Crystal	Symmetry	Theory	Result
HfP2S8	P-4n2	r2SCAN+rVV10	principal component of the electric field gradient at the hafnium site -9.92 ×10²¹ V/m²; electric field gradient asymmetry η at the hafnium nucleus 0.15; Hf quadrupolar coupling constant CQ (absolute value) 808 MHz; highest ν_NQR(Hf) 173 MHz; principal component of the electric field gradient at the phosphorus site -3.97 ×10²¹ V/m²; electric field gradient asymmetry η at the phosphorus nucleus 0.62
CuCrGeS4	Imma	r2SCAN shifted to the HSE06 gap	long-wavelength refractive index 3.31; electronic dielectric constant 11.0; refractive index at a wavelength of 589 nm 3.79; long-wavelength refractive-index anisotropy 0.115; Δn(589 nm) 0.213; direct absorption onset at α = 1 μm⁻¹ 0.89 eV
Y2Cr4Co3C3	C2/c	r²SCAN	Bader volume averaged over Y sites 13.4 Å³; Bader volume averaged over Cr sites 10.4 Å³; Bader volume averaged over Co sites 16.8 Å³; Bader volume averaged over C sites 11.1 Å³
Pd8AsP2	C2/m	r²SCAN	average volume per atom 14.8 Å3/atom